compound & symmetry & theory & electron effective mass m* [m₀] \\
\hline
RbEuCl3 & R3c & r2SCAN+rVV10 & 0.46 \\